First-principles data

Sn2AgPtSr2 (Pmc2_1) was studied in DFT-r2SCAN, where its reflectance (450 nm) equals 48 %, its reflectance (550 nm) equals 44 %, its reflectance (633 nm) equals 38 % and its reflectance (650 nm) equals 42 %.
Within DFT-r2SCAN, Pd5Si (C2/m) is found to have a reflectance (450 nm) of 56 %, a reflectance (550 nm) of 62 %, a reflectance (633 nm) of 66 % and a reflectance (650 nm) of 66 %.
Pd2Ca3Sr2 (C2/m) was studied in DFT-r2SCAN, where its reflectance (450 nm) equals 42 %, its reflectance (550 nm) equals 62 %, its reflectance (633 nm) equals 67 % and its reflectance (650 nm) equals 68 %.
Within DFT-r2SCAN, SnMg2Sr (P4/nmm) is found to have a reflectance (450 nm) of 55 %, a reflectance (550 nm) of 58 %, a reflectance (633 nm) of 50 % and a reflectance (650 nm) of 48 %.
GaNi2Ti2 (P4/mbm) was studied in DFT-r2SCAN, where its reflectance (450 nm) equals 58 %, its reflectance (550 nm) equals 57 %, its reflectance (633 nm) equals 59 % and its reflectance (650 nm) equals 58 %.
Within DFT-r2SCAN, In2Pt4ScY (P-6m2) is found to have a reflectance (450 nm) of 45 %, a reflectance (550 nm) of 43 %, a reflectance (633 nm) of 48 % and a reflectance (650 nm) of 50 %.
Within DFT-r2SCAN, RuCoLa2Si2 (P-4m2) is found to have a reflectance (450 nm) of 45 %, a reflectance (550 nm) of 47 %, a reflectance (633 nm) of 46 % and a reflectance (650 nm) of 46 %.
VHfB3 (Cmcm) was studied in DFT-r2SCAN, where its reflectance (450 nm) equals 50 %, its reflectance (550 nm) equals 50 %, its reflectance (633 nm) equals 53 % and its reflectance (650 nm) equals 53 %.
IrSr2Ge (Amm2) was studied in DFT-r2SCAN, where its reflectance (450 nm) equals 50 %, its reflectance (550 nm) equals 47 %, its reflectance (633 nm) equals 53 % and its reflectance (650 nm) equals 52 %.
Within DFT-r2SCAN, CuPd2As (Fm-3m) is found to have a reflectance (450 nm) of 52 %, a reflectance (550 nm) of 59 %, a reflectance (633 nm) of 39 % and a reflectance (650 nm) of 37 %.
Within DFT-r2SCAN, Pt9Ca2Sr (R-3m) is found to have a reflectance (450 nm) of 56 %, a reflectance (550 nm) of 64 %, a reflectance (633 nm) of 64 % and a reflectance (650 nm) of 64 %.
RhCaGe2 (Cmcm) was studied in DFT-r2SCAN, where its reflectance (450 nm) equals 41 %, its reflectance (550 nm) equals 47 %, its reflectance (633 nm) equals 55 % and its reflectance (650 nm) equals 55 %.
Within DFT-r2SCAN, In8RhHo2 (P4/mmm) is found to have a reflectance (450 nm) of 64 %, a reflectance (550 nm) of 65 %, a reflectance (633 nm) of 63 % and a reflectance (650 nm) of 64 %.
Ga5Ag2 (C2/m) was studied in DFT-r2SCAN, where its reflectance (450 nm) equals 77 %, its reflectance (550 nm) equals 79 %, its reflectance (633 nm) equals 79 % and its reflectance (650 nm) equals 80 %.
IrRh3La2Ge4 (P-4m2) was studied in DFT-r2SCAN, where its reflectance (450 nm) equals 46 %, its reflectance (550 nm) equals 42 %, its reflectance (633 nm) equals 48 % and its reflectance (650 nm) equals 48 %.
Within DFT-r2SCAN, Ca3LaGa4 (P4/mmm) is found to have a reflectance (450 nm) of 63 %, a reflectance (550 nm) of 61 %, a reflectance (633 nm) of 61 % and a reflectance (650 nm) of 62 %.
GaNbLa (P4/nmm) was studied in DFT-r2SCAN, where its reflectance (450 nm) equals 55 %, its reflectance (550 nm) equals 52 %, its reflectance (633 nm) equals 50 % and its reflectance (650 nm) equals 50 %.
Within DFT-r2SCAN, Pd3RhZr8 (P4/mmm) is found to have a reflectance (450 nm) of 59 %, a reflectance (550 nm) of 61 %, a reflectance (633 nm) of 62 % and a reflectance (650 nm) of 63 %.
Bi2SnPt2 (P2_1/m) was studied in r2SCAN+rVV10, where its reflectance (450 nm) equals 52 %, its reflectance (550 nm) equals 60 %, its reflectance (633 nm) equals 62 % and its reflectance (650 nm) equals 62 %.
PbPdLa (P-62m) was studied in DFT-r2SCAN, where its reflectance (450 nm) equals 44 %, its reflectance (550 nm) equals 51 %, its reflectance (633 nm) equals 53 % and its reflectance (650 nm) equals 55 %.
BaMg4Ag (Pmma) was studied in DFT-r2SCAN, where its reflectance (450 nm) equals 68 %, its reflectance (550 nm) equals 69 %, its reflectance (633 nm) equals 68 % and its reflectance (650 nm) equals 68 %.
Al4AuCu3Sr2 (P-4m2) was studied in DFT-r2SCAN, where its reflectance (450 nm) equals 63 %, its reflectance (550 nm) equals 67 %, its reflectance (633 nm) equals 72 % and its reflectance (650 nm) equals 71 %.
Within DFT-r2SCAN, AgZrY2 (P4/mmm) is found to have a reflectance (450 nm) of 54 %, a reflectance (550 nm) of 57 %, a reflectance (633 nm) of 60 % and a reflectance (650 nm) of 60 %.
Sn3AlPt12 (P4/mmm) was studied in DFT-r2SCAN, where its reflectance (450 nm) equals 61 %, its reflectance (550 nm) equals 62 %, its reflectance (633 nm) equals 62 % and its reflectance (650 nm) equals 61 %.